First-principles data

Calculations on Zr3MoN6 in P21 with DFT (r2SCAN) yield a net magnetisation per formula unit of 0.00 Bohr magnetons.
Calculations on LaTiY2O6 in P3m1 with WC (remark: another spin order may be lower) yield a net magnetisation per formula unit of 1.0 Bohr magnetons.
With LAK, we obtain for cubic RbNa2P in Fm-3m, no. 225 a net magnetisation per formula unit of 0.00 Bohr magnetons.
With r2SCAN+rVV10, we obtain for rock-salt PbTe in Fm-3m a net magnetisation per formula unit of 0.00 Bohr magnetons.
With r2SCAN+D4, we obtain for monoclinic BiSb2Se2 in C2/m, no. 12 a net magnetisation per formula unit of 0.00 Bohr magnetons.
With r2SCAN+rVV10, we obtain for hexagonal KCaBi in P-62m, no. 189 a net magnetisation per formula unit of 0.00 Bohr magnetons.
With DFT (r2SCAN), we obtain for YTiO3 in R3c a net magnetisation per formula unit of 1.0 Bohr magnetons.
Calculations on orthorhombic FeNbO3 in Cmcm, no. 63 with PBE+U (remark: another spin order may be lower) yield a net magnetisation per formula unit of 3.37 Bohr magnetons.
Calculations on monoclinic SbAsS3 in P21/c, no. 14 with r2SCAN+rVV10 yield a net magnetisation per formula unit of 0.00 Bohr magnetons.
Calculations on tetragonal Cd4BeSe5 in I-4, no. 82 with r2SCAN+rVV10 yield a net magnetisation per formula unit of 0.00 Bohr magnetons.
With DFT (PBEsol), we obtain for tetragonal La2RuAlO6 in P4/mmm, no. 123 (remark: doubtful) a net magnetisation per formula unit of 0.29 Bohr magnetons.
Calculations on cubic ZrTiF6 in Fm-3m, no. 225 with DFT (LDA) (remark: not the ground state) yield a net magnetisation per formula unit of 1.99 Bohr magnetons.
With hybrid DFT (HSE06), we obtain for hexagonal MoBO3 in P63/mmc, no. 194 a net magnetisation per formula unit of 0.00 Bohr magnetons.
With hybrid DFT (HSE06), we obtain for cubic BaSrMnWO6 in F-43m, no. 216 (remark: other calculations of this phase find no net moment) a net magnetisation per formula unit of 5.0 Bohr magnetons.
Calculations on orthorhombic Nb2VRh5 in Pbam, no. 55 with DFT (r2SCAN) yield a net magnetisation per formula unit of 0.00 Bohr magnetons.
With DFT (r2SCAN), we obtain for Lu3O4I in Cmcm a net magnetisation per formula unit of 0.00 Bohr magnetons.
With DFT (PBE), we obtain for tetragonal KIF3 in P42/mmc, no. 131 a net magnetisation per formula unit of 0.00 Bohr magnetons.
With r2SCAN+U, we obtain for monoclinic Mn(IO3)2 in P21, no. 4 a net magnetisation per formula unit of 0.00 Bohr magnetons.
With r2SCAN+rVV10, we obtain for Ac3ZrBi2Sb3 in P63/mcm a net magnetisation per formula unit of 0.00 Bohr magnetons.
With DFT (PBEsol), we obtain for monoclinic NiGeTe in P21/c, no. 14 a net magnetisation per formula unit of 0.00 Bohr magnetons.
Calculations on orthorhombic Cs2MnSe2 in Pccm, no. 49 with r2SCAN+rVV10 yield a net magnetisation per formula unit of 0.00 Bohr magnetons.
Calculations on monoclinic Ba2PbRuO6 in C2/m, no. 12 with revTPSS (remark: another spin order may be lower) yield a net magnetisation per formula unit of 1.94 Bohr magnetons.
Calculations on Cs2CoPdF6 in Fm-3m with r2SCAN+U yield a net magnetisation per formula unit of 1.0 Bohr magnetons.
Calculations on tetragonal Ag3SbO4 in P4122, no. 91 with DFT (r2SCAN) yield a net magnetisation per formula unit of 0.00 Bohr magnetons.
Calculations on orthorhombic LaSeI in Pmmn, no. 59 with DFT (PBE) yield a net magnetisation per formula unit of 0.00 Bohr magnetons.
With r2SCAN+U, we obtain for W10O29 in P2/m a net magnetisation per formula unit of 0.24 Bohr magnetons.
Calculations on trigonal LaRuIrO6 in P312, no. 149 with DFT (r2SCAN) yield a net magnetisation per formula unit of 0.00 Bohr magnetons.
Calculations on cubic Rb4TlCu3F12 in Im-3m, no. 229 with r2SCAN+U yield a net magnetisation per formula unit of 2.0 Bohr magnetons.
With hybrid DFT (HSE06), we obtain for cubic CsPbF3 a net magnetisation per formula unit of 0.00 Bohr magnetons.
With r2SCAN+U, we obtain for orthorhombic CuNi2PtO5 in Cmmm, no. 65 (remark: the magnetic order is undecided) a net magnetisation per formula unit of 0.00 Bohr magnetons.
With DFT (PBE), we obtain for orthorhombic Fe2Sn3Sb in Fmm2, no. 42 a net magnetisation per formula unit of 0.00 Bohr magnetons.
With LAK, we obtain for La2FeSnS6 in Fm-3m (remark: another spin order may be lower) a net magnetisation per formula unit of 3.98 Bohr magnetons.